First-principles data

formula & symmetry & functional & unit cell volume [Å³] & number of formula units Z \\
\hline
Zr4SiGe & I422 & DFT-LDA & 224.2 & 2 \\